Computed values

Eu$_3$Y$_4$Rh$_4$Te$_5$ (No. 166) by DFT (PBE) → maximum magnetic moment on an individual atom 6.82 μ_B, saturation magnetic polarisation J$_s$ 0.18 T, magnitude of the spin polarization at the Fermi level 1 %
FeAu(CO3)2 (P-1) by r2SCANh → maximum magnetic moment on an individual atom 4.02 μ_B, saturation magnetic polarisation J$_s$ 0.00 T, energy change from FM to the most stable non-FM ordering -19 meV per magnetic atom
CeYGa4 (P6/mmm) by r2SCAN meta-GGA (remark: the magnetic order is undecided) → maximum magnetic moment on an individual atom 0.92 μ_B, magnitude of the spin polarization at the Fermi level 56 %
MnV$_4$O$_5$ (No. 166) by r2SCAN+U → maximum magnetic moment on an individual atom 4.18 μ_B, saturation magnetic polarisation J$_s$ 0.00 T, energy change from FM to the most stable non-FM ordering -327 meV per magnetic atom
Sm$_3$FeO$_6$ (No. 36) by r2SCAN+U (remark: 4f moments left out) → maximum magnetic moment on an individual atom 3.74 μ_B, saturation magnetic polarisation J$_s$ 0.41 T, energy change from FM to the most stable non-FM ordering 1 meV per magnetic atom
GdCrO3 (Imma) by r2SCAN+U → maximum magnetic moment on an individual atom 6.85 μ_B, saturation magnetic polarisation J$_s$ 0.00 T, energy change from FM to the most stable non-FM ordering -26.7 meV per magnetic atom
μ-Ta$_6$Fe$_7$ by r2SCAN meta-GGA → maximum magnetic moment on an individual atom 2.60 μ_B, saturation magnetic polarisation J$_s$ 0.00 T, magnitude of the spin polarization at the Fermi level 0.0 %, energy change from FM to the most stable non-FM ordering -16 meV per magnetic atom
Na2NiF5 (P4/m) by r2SCAN+U → maximum magnetic moment on an individual atom 0.90 μ_B, saturation magnetic polarisation J$_s$ 0.00 T, energy change from FM to the most stable non-FM ordering -92 meV per magnetic atom